[SCAN] ordered Sr0.5Ca0.5Ir2Ge2 [Cmmm, orthorhombic], +1% isotropic strain within the (001) plane: V/N = 18.3 Å³/atom
[r²SCAN] Nb6MnGa2 [P-62m]: Ga 4p orbital occupancy per atom = 2.3, mean energy of the filled gallium 4p states measured from the Fermi level = -2.50 eV
[r²SCAN] Zr4CSb2P [P-3m1]: bulk resistivity times mean free path along the axis where the product is largest = 21.5 ×10⁻¹⁶ Ω m²
[PBEsol] Au8In2SnPbSb4 [Cmmm]: calculated E_g = 0.00 eV
[r²SCAN] NiRh3 [I4/mmm, tetragonal]: shortest Ni–Rh bond length = 2.64 Å, d_NN(Rh–Rh) = 2.64 Å
[r²SCAN] BiMgPd2 [P4/mmm, tetragonal]: palladium 4d density of states at the Fermi energy per eV per palladium atom = 0.21, bismuth 6s density of states at the Fermi energy per eV per bismuth atom = 0.030, bismuth 6p density of states at the Fermi energy per eV per bismuth atom = 0.51
[r2SCAN with HSE06 band edges] In4O12Sn3 [P1, triclinic], In_{i} defect, defect formation energy minimized over growth conditions (remark: further charges may be stable): defect formation energy of the +3 charge state for E_F at the valence band edge = -4.57 eV, defect formation energy of the +2 charge state for E_F at the valence band edge = -1.91 eV, defect formation energy of the 0 charge state for E_F at the valence band edge = 3.54 eV
[r²SCAN] Ba3BiIrO9Ru [Cc, monoclinic]: electron effective mass = 21.00 m0
[DD-RSH-CAM with spin-orbit coupling] Ge2O6Zr [P-31m, trigonal]: calculated E_g = 6.66 eV
[r²SCAN] Rh2SnSr6 [Immm, orthorhombic]: plasma energy ħω_p = 1.64 eV, rms Fermi velocity ⟨v_F²⟩^(1/2) = 3.32 ×10⁵ m/s, ρλ = 69.2 ×10⁻¹⁶ Ω m², ω_p,min = 1.09 eV, largest principal plasma frequency = 2.30 eV, ρλ product along the best axis = 39.7 ×10⁻¹⁶ Ω m²
[r²SCAN] Bi2Pd7Y [I4/mmm, tetragonal]: principal component of the electric field gradient at the yttrium site = -0.73 ×10²¹ V/m², EFG asymmetry (Y) = 0.00, principal component of the electric field gradient at the bismuth site = -19.5 ×10²¹ V/m², EFG asymmetry (Bi) = 0.00, magnitude of e²qQ/h at the Bi site = 199 MHz, maximum bismuth nuclear quadrupole resonance (NQR) frequency = 33.2 MHz
[r2SCAN+U shifted to the HSE06 gap] AlVW2O8 [P2/c]: calculated absorption onset relative to the band gap = 0.14 eV, direct-transition absorption onset at α = 10 × 10⁴ cm⁻¹ = 2.07 eV, direct absorption coefficient at 589 nm = 12 per μm, ideal solar cell efficiency for a 0.5 μm thick absorber with direct absorption only = 27.8 %